First-principles data

Task: estimate the r2SCAN meta-GGA result for BaHfTe$_{3}$ (R$\bar{3}$c).
Answer: volume of the unit cell (hexagonal axes) 1054 Å³ and number of formula units Z 6

Q: What does PET-OMAD-S (machine-learned potential) give for In3GaP4 (P-43m)?
A: The cell volume V (8 atoms) is 192.1 Å³.

Q: What does MACE-MPA-0 (machine-learned potential) give for FePt$_{4}$Co$_{3}$ (P$\bar{4}$m2)?
A: The unit cell volume (Z = 1) is 109.5 Å³.

Q: What does DFT-LDA give for InSb$_{2}$Te$_{4}$ (R$\bar{3}$m)?
A: The volume of the unit cell (hexagonal axes, 21 atoms) is 642.8 Å³.

Q: What does DFT (PBEsol) give for Th$_{2}$AsO$_{2}$I (P4mm)?
A: The unit cell volume is 126.0 Å³ and the number of formula units Z is 1.

Task: estimate the r2SCAN meta-GGA result for TiAl$_{3}$Co$_{4}$ (Im$\bar{3}$m).
Answer: unit cell volume 186.3 Å³ and number of atoms in the cell 16

Q: What does r2SCAN meta-GGA give for K$_{2}$SnBr$_{4}$ (C2/m)?
A: The cell volume (Z = 2) is 494.1 Å³.

Task: estimate the MACE-MPA-0 (machine-learned potential) result for Nb6Co5Rh (C2/m).
Answer: cell volume V 349.8 Å³ and number of atoms in the cell 24